crystal	symmetry	method	result
As3P	P-1	vdW-DF2	volume of the unit cell (Z = 2) 214.2 Å³
VAgK2S4	Fddd	PBE0	volume of the unit cell 1730 Å³; number of atoms in the cell 64
FeSc3O	Pm-3m	DFT-LDA	unit-cell volume 75.01 Å³; number of formula units Z 1; volume per atom 15.00 Å³
ZrVW2	P4/mmm	HSE12	unit cell volume 66.01 Å³; number of formula units Z 1; volume per atom 16.50 Å³
Ni5Al2Ge	Cmmm	r2SCAN meta-GGA	unit-cell volume (16 atoms) 182.7 Å³
CuCo3Nb2	R-3m	SevenNet-0 (machine-learned potential)	volume of the unit cell (hexagonal axes) 233.1 Å³; number of formula units Z 3
Mg4RhPt	I422	r2SCAN meta-GGA	unit cell volume 222.7 Å³; number of formula units Z 2
BeFe2Si	I4/mmm	r2SCAN meta-GGA	unit cell volume 79.12 Å³; number of atoms in the cell 8
Mg2Mn6CN	P4/mmm	PET-OMat-S (machine-learned potential)	cell volume (10 atoms) 116.8 Å³; volume per atom 11.68 Å³
Na2CoNiO4	C2/m	MACE-MPA-0 (machine-learned potential)	volume of the conventional unit cell 163.7 Å³; number of formula units Z 2
L12 Cu3Au	Pm-3m	rev-vdW-DF2	cell volume 53.08 Å³; number of formula units Z 1
V2SiO5	P-1	HSE06 hybrid DFT	unit cell volume (Z = 4) 332.5 Å³
Zn2ScO2(PO4)	C2/c	r2SCAN meta-GGA	cell volume V 461.2 Å³; number of formula units Z 4
KZrF5	Immm	r2SCAN meta-GGA	conventional cell volume (14 atoms) 283.2 Å³
LuB2C2	P4/mbm	DFT (PBEsol)	conventional cell volume (Z = 2) 94.70 Å³; volume per atom 9.470 Å³
W2CdSrO8	I-4	TPSS	conventional cell volume 331.8 Å³; number of formula units Z 2
As2Al2N3P	Pmm2	PET-OMAD-S (machine-learned potential)	volume of the conventional unit cell (8 atoms) 112.8 Å³
Mo2ZrHfS8	Pm	r2SCAN+D3(BJ)	unit cell volume 237.3 Å³; number of formula units Z 1
BC8N	P3m1	r2SCAN+rVV10	volume of the unit cell 87.00 Å³; number of formula units Z 1; volume per atom 8.700 Å³
Cd2Hg3S5	R3m	r2SCAN meta-GGA	cell volume V (hexagonal axes) 776.4 Å³; number of formula units Z 3
tantalum digermanide	I4/mmm	optB86b-vdW	conventional cell volume 98.64 Å³; number of atoms in the cell 6; volume per atom 16.44 Å³
Pt3Ni2	P4132	r2SCAN meta-GGA	cell volume (20 atoms) 272.8 Å³; volume per atom 13.64 Å³
Ga2Co3FeCr2C2	Fmmm	SevenNet-0 (machine-learned potential)	unit cell volume (40 atoms) 435.1 Å³
MgCd2Te3	Cm	PET-OMat-S (machine-learned potential)	volume of the conventional unit cell 428.5 Å³; number of formula units Z 2